monoclinic Cs<sub>3</sub>Rb<sub>2</sub>NpS<sub>6</sub> (space group C2/m, no. 12) by r2SCAN+rVV10 shifted to the HSE06 gap → theoretical absorption edge offset above E<sub>g</sub> 0.43 eV, direct optical absorption onset E<sub>onset</sub> at 10 μm⁻¹ 2.35 eV, direct-transition absorption coefficient α(589 nm) 0.15 per μm, ideal PCE at 0.5 μm absorber thickness (direct transitions only) 13.9 %
tetragonal RbTlS<sub>2</sub> (space group I4/mcm, no. 140) by r2SCAN+rVV10 shifted to the HSE06 gap → theoretical absorption edge offset above E<sub>g</sub> 0.03 eV, direct optical absorption onset E<sub>onset</sub> at 10 μm⁻¹ 3.01 eV, direct-transition absorption coefficient α(589 nm) 0.00 per μm, ideal PCE at 0.5 μm absorber thickness (direct transitions only) 13.9 %
orthorhombic ordered Mg<sub>0.5</sub>Cd<sub>0.5</sub>Te (space group Pmn2<sub>1</sub>, no. 31) by r2SCAN+rVV10 shifted to the HSE06 gap → theoretical absorption edge offset above E<sub>g</sub> 0.09 eV, direct optical absorption onset E<sub>onset</sub> at 10 μm⁻¹ 3.40 eV, direct-transition absorption coefficient α(589 nm) 0.00 per μm, ideal PCE at 0.5 μm absorber thickness (direct transitions only) 13.4 %
BaGaAs (space group Cm) by r2SCAN+rVV10 shifted to the HSE06 gap → theoretical absorption edge offset above E<sub>g</sub> 0.59 eV, direct optical absorption onset E<sub>onset</sub> at 10 μm⁻¹ 1.44 eV, ideal PCE at 0.5 μm absorber thickness (direct transitions only) 11.0 %